| crystal | symmetry | method | remark | result | lab value |
|---|---|---|---|---|---|
| Li₂GeO₃ (lithium metagermanate) | C2/m | DFT (r2SCAN) | - | E above hull 0.0 meV atom⁻¹; energy of cohesion 4.73 eV per atom; mass per unit volume 4.45 g/cc | Li2GeO3 (Cmc21): density 3.53 g/cm³ (294 K) |
| Na3UGe2Te6 | C2/m | r2SCAN+rVV10 | - | E above hull 47 meV atom⁻¹; energy of cohesion 3.41 eV per atom; mass per unit volume 5.64 g/cc; SOC-corrected formation energy -0.706 eV per atom | - |
| Ti₃O₅ (trititanium pentaoxide) | C2/m | r2SCAN+U | - | E above hull 24 meV atom⁻¹; mass per unit volume 4.13 g/cc | density 4.24 g/cm³ (monoclinic, X-ray density) |
| Y₂ZnPtO₆ | P2₁/c | DFT (r2SCAN) | - | E above hull 43 meV atom⁻¹; energy of cohesion 5.73 eV per atom; mass per unit volume 7.66 g/cc; SOC-corrected formation energy -2.497 eV per atom | - |
| C12H16N2 | P21/c | r2SCAN+rVV10 | - | E above hull 220 meV atom⁻¹; energy of cohesion 4.63 eV per atom; mass per unit volume 1.20 g/cc | - |
| ameghinite (NaB₃O₃(OH)₄) | - | DFT (r2SCAN) | - | E above hull 0.0 meV atom⁻¹; energy of cohesion 5.23 eV per atom; mass per unit volume 2.08 g/cc | density 2.03 g/cm³ (ameghinite, single crystal) |
| LiYb₂IrO₆ | P2₁/c | DFT (r2SCAN) | - | E above hull 23 meV atom⁻¹; energy of cohesion 5.36 eV per atom; mass per unit volume 9.65 g/cc; SOC-corrected formation energy -2.410 eV per atom | - |
| Ba₅SiBi₂ | Pnma | r2SCAN+rVV10 | - | E above hull 0.0 meV atom⁻¹; energy of cohesion 3.58 eV per atom; mass per unit volume 5.63 g/cc; SOC-corrected formation energy -0.941 eV per atom | - |
| Er₂PoS₂ | Immm | r2SCAN+rVV10 | 4f levels left out | E above hull 19 meV atom⁻¹; mass per unit volume 6.83 g/cc; SOC-corrected formation energy -1.983 eV per atom | - |
| Li₄Y₃SbSe₈ | R-3m | DFT (r2SCAN) | - | E above hull 7 meV atom⁻¹; energy of cohesion 4.23 eV per atom; mass per unit volume 4.68 g/cc; SOC-corrected formation energy -1.641 eV per atom | - |
| C₁₂H₁₀Br₂N₂Zn | P-1 | r2SCAN+rVV10 | - | E above hull 197 meV atom⁻¹; energy of cohesion 4.94 eV per atom; mass per unit volume 2.15 g/cc | - |
| C₁₂H₈IN₃ | P-1 | r2SCAN+rVV10 | - | E above hull 405 meV atom⁻¹; energy of cohesion 5.10 eV per atom; mass per unit volume 2.03 g/cc; SOC-corrected formation energy 0.196 eV per atom | - |